Computed values

At the r2SCAN+rVV10 level, Hf11N12 (R-3m) shows a unit-cell volume (hexagonal axes) of 807.3 Å³ and a number of formula units Z of 3.

According to r²SCAN, ScPtP (P-6m2) has a unit-cell volume of 50.86 Å³ and a number of formula units Z of 1.

At the PET-OMat-S (machine-learned potential) level, Ti3Co4Al (Fmmm) shows a unit-cell volume of 412.2 Å³ and a number of formula units Z of 4.

At the GGA-PBEsol level, MgBi2ZrO6 (R-3) shows a unit-cell volume (hexagonal axes) of 406.6 Å³, a number of atoms in the cell of 30 and a volume per atom of 13.55 Å³.

According to r2SCAN+SOC, SrZnBiF (P4/nmm) has a unit-cell volume of 182.2 Å³, a number of formula units Z of 2 and a volume per atom of 22.77 Å³.

According to r2SCAN+D4, Mo3Te3S (R-3) has a unit-cell volume (hexagonal axes, 42 atoms) of 1026 Å³ and a volume per atom of 24.44 Å³.

According to SevenNet-0 (machine-learned potential), Pb2ScBiO6 (Fm-3m) has a unit-cell volume (40 atoms) of 585.7 Å³.

According to HSE06, PbSnSe2 (P4/nmm) has a unit-cell volume (8 atoms) of 227.4 Å³ and a volume per atom of 28.43 Å³.

According to PET-OMat-S (machine-learned potential), Cd2Cu4S5Se (P3m1) has a unit-cell volume (12 atoms) of 246.8 Å³.

According to MS-PBEl, NbCu2 (Immm) has a unit-cell volume of 81.97 Å³ and a number of formula units Z of 2.

According to GGA-PBEsol, MgZn2S2Se (Imm2) has a unit-cell volume (12 atoms) of 255.9 Å³.

At the r2SCAN+U level, LiCo2CrO4 (P1) shows a unit-cell volume of 147.0 Å³, a number of formula units Z of 2 and a volume per atom of 9.190 Å³.

According to r²SCAN, Zr5CuBi3 (P63/mcm) has a unit-cell volume (18 atoms) of 394.0 Å³.

According to r2SCAN+rVV10, Ni6InTe2 (I4mm) has a unit-cell volume (Z = 2) of 268.4 Å³ and a volume per atom of 14.91 Å³.

At the GGA-PBE level, Mg4Fe7Ge6 (Im-3m) shows a unit-cell volume of 495.4 Å³ and a number of atoms in the cell of 34.

According to GGA-PBE, InGaAs2 (Cm) has a unit-cell volume of 426.1 Å³ and a number of formula units Z of 4.

According to GGA-PBEsol, NiAgIn (P3m1) has a unit-cell volume of 93.70 Å³, a number of formula units Z of 2 and a volume per atom of 15.62 Å³.

According to HSE06, B5P3Sb2 (R3m) has a unit-cell volume (hexagonal axes, Z = 3) of 421.0 Å³.

According to r²SCAN, 3R-LaCuO2 has a unit-cell volume (hexagonal axes, Z = 3) of 217.1 Å³ and a volume per atom of 18.09 Å³.

At the r²SCAN level, GaSe2 (I41) shows a unit-cell volume (24 atoms) of 659.0 Å³ and a volume per atom of 27.46 Å³.

According to GGA-PBE, SrBaZr2O6 (P4/mmm) has a unit-cell volume (10 atoms) of 148.7 Å³ and a volume per atom of 14.87 Å³.

According to MACE-MPA-0 (machine-learned potential), PdPtF6 (R-3) has a unit-cell volume (hexagonal axes, 24 atoms) of 351.5 Å³.

According to MACE-MPA-0 (machine-learned potential), AuNiP (P4/nmm) has a unit-cell volume (6 atoms) of 88.83 Å³.

At the r²SCAN level, Al4Si2C5 (R-3m) shows a unit-cell volume (hexagonal axes, Z = 3) of 364.3 Å³.